Si with an a-SiO1.45N0.36 overlayer
functional: r2SCAN
remark: a learned potential made the glass; this method failed its lab check
gate insulator density ρ_ins: 2.407 g/cc
electronic dielectric constant of the gate insulator: 2.474

Sr2CuAgP2 (P-6m2)
functional: HSE06
computed band-gap energy: 0.7 eV

Rb2ZnGeSe4 (I-42m), at 600 K
functional: r²SCAN+rVV10
wavenumber below which vibrational modes carry 50% of the heat current: 42 cm-1
wavenumber below which vibrational modes carry 90% of the heat current: 122 cm-1

CsAcSnS4 (#11), tin-119 Mössbauer spectra
functional: r²SCAN+rVV10
chemical isomer shift of tin relative to SnO2 or CaSnO3: 1.23 mm/s
Sn quadrupole splitting: 0.48 mm/s
EFG tensor eigenvalue Vzz for Sn: -5.77 ×10²¹ V/m²
EFG asymmetry parameter η at the Sn site: 0.09

perovskite YScO3 (001) on a tetragonal SnO2 (100) substrate
functional: r²SCAN+rVV10 with HSE06 band edges
valence band discontinuity ΔEv (positive if higher in the film): -0.17 eV
conduction band discontinuity ΔEc (positive if higher in the film): 3.28 eV

K2MoCl4F2 (#2)
functional: r²SCAN+U
volume: 23 Å3/atom

Cs3WBr8 (#36)
functional: r²SCAN+U+rVV10
magnetic transition temperature (MFA): 168 K
Weiss constant θ: 168 K
magnon bandwidth W: 170 meV

TiPtZn (#99)
functional: PBEsol
lowest zone-center optical phonon frequency (negative if imaginary): 68.24 cm-1
phonon-induced electrical resistivity parallel to the basal plane at 300 K: 28.87 μΩ·cm
c-axis ρe-ph at 300 K: 46.33 μΩ·cm
electron-phonon coupling constant λ: 0.523
mean free path le of conduction electrons at 300 K: 3.790 nm

ilmenite-type TlSbO3
functional: r²SCAN+rVV10 and r²SCAN
average energy of the polar longitudinal-optic modes: 41 meV

CsPbPuS3 (P21/m)
functional: r²SCAN+rVV10
hole effective mass along b: 0.48 m₀
hole mass along an axis tilted 16° from [10−1]: 18 m₀
hole mass along an axis tilted 7° from [101]: 44 m₀

La3IrPd2 (#65)
functional: r2SCAN
ΔEf: -0.8 eV/atom

CrTi3Te8 (#12)
functional: r²SCAN+rVV10
maximum atomic magnetic moment μ_max: 2.99 Bohr magnetons
magnetisation μ0M: 0.00 T
magnitude of the spin polarization at the Fermi level: 0.00 %
energy gain of the FM state over the most stable alternative spin configuration: -8 meV per magnetic atom

Ta4N5 (I4/m)
functional: r2SCAN
average linear coefficient of thermal expansion (CTE) at 100 K: 2.8 ppm/K
average linear coefficient of thermal expansion (CTE) at 200 K: 4.4 ppm/K
average linear coefficient of thermal expansion (CTE) at 300 K: 5.5 ppm/K
average linear coefficient of thermal expansion (CTE) at 400 K: 6.1 ppm/K
average linear coefficient of thermal expansion (CTE) at 500 K: 6.5 ppm/K
average linear coefficient of thermal expansion (CTE) at 700 K: 6.8 ppm/K

NbSi3C4 (P3m1)
functional: PBEsol
lowest zone-center optical phonon frequency (negative if imaginary): 88.44 cm-1

SrRh6GeAs3 (P-6m2)
functional: r2SCAN
Rh 4d orbital occupancy per atom: 8.4
centre of gravity of the occupied Rh 4d states with respect to the Fermi energy: -2.82 eV
Ge 4s orbital occupancy per atom: 1.4
centre of gravity of the occupied Ge 4s states with respect to the Fermi energy: -9.88 eV
Ge 4p orbital occupancy per atom: 2.7
centre of gravity of the occupied Ge 4p states with respect to the Fermi energy: -4.64 eV

MgIn2Te4 (I-4)
functional: r²SCAN+rVV10
electron density-of-states effective mass: 0.20 m₀
CB effective density of states at 300 K: 2.3e+18 per cm³
CB1–CB2 separation: 0.36 eV
effective mass of a hole (m*h): 0.74 m₀
mdh*: 1.9 m₀
effective valence band density of states (300 K): 6.7e+19 per cm³